DFT results

At the DFT-r2SCAN level, Ga4SrO7 in No. 15 (+0.75% uniaxial deformation along [010]) shows a computed smallest direct gap of 3.182 eV.
According to DFT-r2SCAN, Mg2SrBa3 in No. 123 has a cohesive energy of 1.92 eV/atom and a density of 3.11 g/cm³.
According to r2SCAN+U, SnFeBi2O6 in No. 14 has a mean electron effective mass of 1.00 m_e.
At the r2SCAN+U level, langasite-type NbFe3Sr3Si2O14 shows a highest phonon frequency of 1017 cm-1, a highest longitudinal phonon frequency at gamma of 1007 cm-1, a mean phonon frequency of 384 cm-1, a Debye temperature of the mean phonon frequency of 737 K, a widest phonon gap of 82 cm-1 and a zero point energy of 71.4 meV/atom.
At the DFT (LDA) level, the (100) surface of Fe2USi2 in No. 139 (thickness t = 3.9 Å) (remark: doubtful) shows a work function of 4.59 eV.
According to DFT-r2SCAN, IrMgY2 in No. 123 has a states at the Fermi level of 0.67 per eV per atom.
At the r2SCAN with HSE06 band edges level, a N dopant on an O site (N_O) in Ga5Sc3O12 in No. 230 (remark: further charges may be stable) shows a zero phonon line (electron capture at charge 0) of 3.30 eV, a relaxation energy (electron capture at charge 0) of 1.43 eV, a mean phonon energy (electron capture at charge 0) of 49 meV, a lower bound on the Huang Rhys factor (electron capture at charge 0) of 29.3, a classical barrier to nonradiative capture (electron capture at charge 0) of 0.61 eV and an emission peak if radiative (electron capture at charge 0) of 1.87 eV.
According to r2SCAN+rVV10, the Cu2GeTe3(010) [Imm2]/RuP2(101) [Pnnm] interface (remark: this method failed a lab check: work of separation) has a work of separation of 1.20 J/m².
According to r2SCAN+U, Mo2VCrO6 in No. 146 has an energy above hull of 29 meV/atom and a density of 5.92 g/cm³.
According to r2SCAN with HSE06 band edges, H at an interstitial site (H_i) in Bi2TbO4Br in No. 123 (under the most favorable growth conditions for the defect) has a formation energy with Fermi level in mid gap of 0.26 eV.
At the DFT-HSE06 level, V2TiSrO8 in No. 12 shows a computed smallest direct gap of 3.903 eV and an energy relative to the P-3m1 structure of -9.41 meV/atom.
According to r2SCAN+U, TiZrAm2O6 in No. 87 has a permittivity at 633 nm (ε1) of 5.2 and a permittivity at 633 nm (ε2) of 0.67.
According to r2SCAN+rVV10, C16H10CdN6S2 in No. 2 has a rms displacement at 298 K (S, a) of 0.141 Å, a rms displacement at 298 K (S, b) of 0.174 Å and a rms displacement at 298 K (S, c) of 0.164 Å.
At the DFT-r2SCAN level, VSbO4 in I41md (at 600 K) shows a median free path (heat carriers) of 39 nm, a median speed (heat carriers) of 4.1 km/s and a median lifetime (heat carriers) of 8.4 ps.
According to DFT-r2SCAN, the 121Sb Mössbauer spectrum of MnPt9Sb2 in P4/mmm has an isomer shift against InSb (Sb) of 0.58 mm/s, a quadrupole coupling (Sb) of -0.84 mm/s, a field gradient Vzz (Sb) of 1.92 ×10²¹ V/m² and a field gradient's asymmetry (Sb) of 0.00.
At the DFT-r2SCAN level, Ba2Sr3InAl5 in P-6m2 shows a mean interband ε2 from 800 to 2500 nm of 27.